* YNi6Si4 (yttrium nickel silicide) (P-6m2, #187), (20-21)-oriented surface, terminated by NiSi over Ni: DFT (r2SCAN) workfunction 4.52 eV